Computed values

1. GdYO2Se (P3m1): DFT-r2SCAN electrons per atom (filled shells, O 2p) 4.9, band centre from the valence band top (filled shells, O 2p) -3.28 eV, electrons per atom (filled shells, Se 4p) 4.7, band centre from the valence band top (filled shells, Se 4p) -1.76 eV
2. CoPaON (P4/mmm): DFT-r2SCAN electrons per atom (filled shells, O 2p) 4.7, band centre from the Fermi level (filled shells, O 2p) -6.75 eV, electrons per atom (filled shells, N 2p) 3.9, band centre from the Fermi level (filled shells, N 2p) -5.02 eV
3. TmMo6Se8 Chevrel phase: DFT-r2SCAN electrons per atom (filled shells, Tm 5d) 1.7, electrons per atom (filled shells, Mo 4d) 5.2, band centre from the Fermi level (filled shells, Mo 4d) -2.47 eV, electrons per atom (filled shells, Se 4p) 4.4, band centre from the Fermi level (filled shells, Se 4p) -3.60 eV
4. Y3MgPd2CuAl2 (Amm2): DFT-r2SCAN electrons per atom (filled shells, Y 4d) 2.1, band centre from the Fermi level (filled shells, Y 4d) -2.20 eV, electrons per atom (filled shells, Pd 4d) 9.3, band centre from the Fermi level (filled shells, Pd 4d) -3.59 eV, electrons per atom (filled shells, Cu 3d) 9.7, band centre from the Fermi level (filled shells, Cu 3d) -3.47 eV
5. FeNi3Cu4 (C2/m): DFT-r2SCAN electrons per atom (filled shells, Fe 3d) 6.6, band centre from the Fermi level (filled shells, Fe 3d) -3.35 eV, electrons per atom (filled shells, Ni 3d) 8.9, band centre from the Fermi level (filled shells, Ni 3d) -1.99 eV, electrons per atom (filled shells, Cu 3d) 9.8, band centre from the Fermi level (filled shells, Cu 3d) -3.07 eV
6. Ca3Ni2Sn4 (C2/m): DFT-r2SCAN electrons per atom (filled shells, Ni 3d) 9.0, band centre from the Fermi level (filled shells, Ni 3d) -1.71 eV, electrons per atom (filled shells, Sn 5s) 1.6, band centre from the Fermi level (filled shells, Sn 5s) -7.47 eV, electrons per atom (filled shells, Sn 5p) 3.4, band centre from the Fermi level (filled shells, Sn 5p) -2.46 eV
7. Sc3PtZn3Si2 (P-62m): DFT-r2SCAN electrons per atom (filled shells, Sc 3d) 2.0, band centre from the Fermi level (filled shells, Sc 3d) -2.09 eV, electrons per atom (filled shells, Pt 5d) 9.2, band centre from the Fermi level (filled shells, Pt 5d) -3.48 eV, electrons per atom (filled shells, Zn 3d) 9.9, band centre from the Fermi level (filled shells, Zn 3d) -7.37 eV
8. Ni5ZnS (P4/mmm): DFT-r2SCAN electrons per atom (filled shells, Ni 3d) 8.9, band centre from the Fermi level (filled shells, Ni 3d) -1.98 eV, electrons per atom (filled shells, Zn 3d) 10, band centre from the Fermi level (filled shells, Zn 3d) -7.11 eV, electrons per atom (filled shells, S 3p) 4.6, band centre from the Fermi level (filled shells, S 3p) -7.29 eV
9. SrGaO(BO3) (Pccn): DFT-r2SCAN electrons per atom (filled shells, O 2p) 5.0, band centre from the valence band top (filled shells, O 2p) -2.06 eV
10. Sc6AsSe2S3 (C2/m): DFT-r2SCAN electrons per atom (filled shells, Sc 3d) 1.9, band centre from the Fermi level (filled shells, Sc 3d) -3.40 eV, electrons per atom (filled shells, As 4s) 1.6, band centre from the Fermi level (filled shells, As 4s) -11.75 eV, electrons per atom (filled shells, As 4p) 4.1, band centre from the Fermi level (filled shells, As 4p) -3.45 eV
11. C8H20Br2CoO6 (P-1): r²SCAN+rVV10 electrons per atom (filled shells, Co 3d) 7.3, band centre from the valence band top (filled shells, Co 3d) -1.91 eV, electrons per atom (filled shells, H 1s) 0.6, band centre from the valence band top (filled shells, H 1s) -6.16 eV, electrons per atom (filled shells, C 2p) 2.7, band centre from the valence band top (filled shells, C 2p) -6.23 eV
12. K3PmSm2O6 (C2/m): DFT-r2SCAN electrons per atom (filled shells, O 2p) 5.0, band centre from the valence band top (filled shells, O 2p) -0.94 eV
13. CaCrFeC2 (I-4m2): DFT-r2SCAN electrons per atom (filled shells, Cr 3d) 5.2, band centre from the Fermi level (filled shells, Cr 3d) -2.93 eV, electrons per atom (filled shells, Fe 3d) 6.8, band centre from the Fermi level (filled shells, Fe 3d) -2.83 eV, electrons per atom (filled shells, C 2p) 3.5, band centre from the Fermi level (filled shells, C 2p) -4.25 eV
14. ScRu2IrC (P4/mmm): DFT-r2SCAN electrons per atom (filled shells, Sc 3d) 1.7, band centre from the Fermi level (filled shells, Sc 3d) -2.57 eV, electrons per atom (filled shells, Ru 4d) 7.1, band centre from the Fermi level (filled shells, Ru 4d) -2.63 eV, electrons per atom (filled shells, Ir 5d) 7.7, band centre from the Fermi level (filled shells, Ir 5d) -3.59 eV
15. Ni2TiSn (P63/mmc): DFT-r2SCAN electrons per atom (filled shells, Sn 5p) 3.2, band centre from the Fermi level (filled shells, Sn 5p) -3.85 eV
16. ErBiGeO5 (Pbca): DFT-r2SCAN electrons per atom (filled shells, Ge 4s) 0.5, band centre from the valence band top (filled shells, Ge 4s) -6.68 eV, electrons per atom (filled shells, Ge 4p) 1.0, band centre from the valence band top (filled shells, Ge 4p) -3.87 eV, electrons per atom (filled shells, O 2p) 5.0, band centre from the valence band top (filled shells, O 2p) -2.18 eV